## Y2Bi [#129]
r²SCAN+rVV10 results
reflectance (450 nm): 38 %
reflectance (550 nm): 38 %
reflectance (633 nm): 38 %
reflectance (650 nm): 37 %

## Sr2MgPd4Al3 [P-4m2]
r2SCAN results
remark: metallic, and in good metals electrons carry most of the heat
bulk over shear modulus: 3.27
longitudinal sound speed: 4.40 km/s
transverse sound speed: 2.05 km/s
mean sound speed: 2.31 km/s
Debye temperature: 251 K
minimum lattice thermal conductivity: 0.63 W/(m K)

## amorphous Y29Hf28Al25La18 oxide
r²SCAN with HSE06's shift results
remark: a learned potential made the glass
calculated Tauc gap: 5.572 eV
refractive index at 633 nm: 1.960

## Y5Cu3 [#123], (100) surface plane, top layer Y2Cu2, then Y3Cu
r2SCAN results
work function: 3.5 eV